Calculated properties

AgCu2O4 (space group C2/m) / r2SCAN / unit cell volume (Z = 4): 313.0 Å³
As2 In3 Li1 Te2 (space group P-4m2, tetragonal) / r2SCAN / unit cell volume (Z = 1): 245.4 Å³
Li2 N1 Ni1 (space group P6/mmm, hexagonal) / r2SCAN / unit cell volume: 42.76 Å³ / number of atoms in the cell: 4
Ga1 H2 Te2 Y1 (space group Pmm2, orthorhombic) / PET-MAD-S 1.6 (machine-learned potential) / volume of the unit cell: 122.6 Å³ / number of atoms in the cell: 6
Hf5SSe8Te (space group Cm) / r²SCAN+rVV10 / unit cell volume: 771.1 Å³ / number of atoms in the cell: 30
BaLaFeH7 (space group F-43m) / r2SCAN / cell volume V: 433.6 Å³ / number of formula units Z: 4
BaPtSeO6 (space group P312) / r²SCAN+D3(BJ) / unit cell volume: 128.9 Å³ / number of atoms in the cell: 9 / volume per atom: 14.33 Å³
Au1 O2 Y1 (space group P6₃/mmc, hexagonal) / r2SCAN / unit cell volume (Z = 2): 132.0 Å³